Simulation summary

PBEsol run on InGaNSb (P3m1) finished: cell volume V (8 atoms) = 158.6 Å³
PET-OMat-S (machine-learned potential) run on Nb3VSi2Sn2 (P-6m2) finished: conventional cell volume (16 atoms) = 301.4 Å³
MACE-MPA-0 (machine-learned potential) run on tungsten rhenium oxide WReO6 (I4/mmm) finished: conventional cell volume (16 atoms) = 223.7 Å³, volume per atom = 13.98 Å³
r2SCAN+rVV10 run on mullite-type Al5O6(BO3) finished: unit cell volume (60 atoms) = 652.2 Å³